Calculated properties

AmFrPo2 in R-3m
functional: r²SCAN+rVV10
E_hull: 21 meV atom⁻¹
electronic density of states at the Fermi level N(E_F): 0.84 per eV per atom
γ_band: 7.96 mJ/(mol K²)
mass density: 8.23 g/cm3
ΔH_f (incl. SOC): -1.116 eV/atom

Al3FePd2Ti3 in P-62m
functional: r²SCAN
E_hull: 53 meV atom⁻¹
E_coh per atom: 4.73 eV/atom
electronic density of states at the Fermi level N(E_F): 0.46 per eV per atom
γ_band: 9.72 mJ/(mol K²)
mass density: 6.07 g/cm3

AlB2Mn2 MAB phase in Cmmm
functional: PBEsol+DMFT
γ_el: 20.500 mJ/(mol K²)

Sr2SnAs2 in P4/mbm
functional: r²SCAN+rVV10
E_hull: 133 meV atom⁻¹
E_coh per atom: 3.64 eV/atom
electronic density of states at the Fermi level N(E_F): 0.43 per eV per atom
γ_band: 5.10 mJ/(mol K²)
mass density: 5.37 g/cm3
ΔH_f (incl. SOC): -0.947 eV/atom

Er3O4Cl in Cmcm
functional: r²SCAN, harmonic, at constant volume
isochoric heat capacity at 298 K from r2SCAN harmonic lattice dynamics: 164.0 J/(mol K)

MgO3Si post-perovskite in Cmcm
functional: r²SCAN
isochoric molar heat capacity at 50 K: 3.0 J/(mol K)
isochoric molar heat capacity at 100 K: 17.0 J/(mol K)
isochoric molar heat capacity at 200 K: 53.5 J/(mol K)
isochoric molar heat capacity at 298 K: 80.0 J/(mol K)
isochoric molar heat capacity at 600 K: 110.0 J/(mol K)
isochoric molar heat capacity at 1000 K: 119.0 J/(mol K)
measured: MgO3Si (phase not stated): heat capacity 82 J/(mol K) (298 K)

Ag4CuF5 in I4/m
functional: r²SCAN
E_hull: 12 meV atom⁻¹
E_coh per atom: 3.24 eV/atom
electronic density of states at the Fermi level N(E_F): 0.16 per eV per atom
γ_band: 3.8 mJ/(mol K²)
mass density: 6.97 g/cm3

Al3TaTi2 in Cmmm
functional: PBEsol+DMFT
γ_el: 10.314 mJ/(mol K²)

Li16N8Nb2O in R-3
functional: r²SCAN
isochoric molar heat capacity at 50 K: 24 J/(mol K)
isochoric molar heat capacity at 100 K: 122 J/(mol K)
isochoric molar heat capacity at 200 K: 343 J/(mol K)
isochoric molar heat capacity at 298 K: 475 J/(mol K)
isochoric molar heat capacity at 600 K: 613 J/(mol K)
isochoric molar heat capacity at 1000 K: 651 J/(mol K)

F6KRb4 in R-3c
functional: r²SCAN
E_hull: 66 meV atom⁻¹
E_coh per atom: 3.42 eV/atom
electronic density of states at the Fermi level N(E_F): 1.07 per eV per atom
γ_band: 27.8 mJ/(mol K²)
mass density: 3.56 g/cm3

AlFe in Cm
functional: r²SCAN
E_hull: 43 meV atom⁻¹
E_coh per atom: 4.33 eV/atom
electronic density of states at the Fermi level N(E_F): 0.36 per eV per atom
γ_band: 1.70 mJ/(mol K²)
mass density: 5.32 g/cm3
measured: AlFe (Pm-3m): density 5.56 g/cm³

stibivanite (O5Sb2V) in C2/c
functional: r²SCAN+U
phonon contribution to the entropy (T = 50 K): 20.8 J/(mol K)
phonon contribution to the entropy (T = 100 K): 56.8 J/(mol K)
phonon contribution to the entropy (T = 200 K): 124.8 J/(mol K)
phonon contribution to the entropy (T = 298 K): 180.0 J/(mol K)
phonon contribution to the entropy (T = 600 K): 299.2 J/(mol K)
phonon contribution to the entropy (T = 1000 K): 396.0 J/(mol K)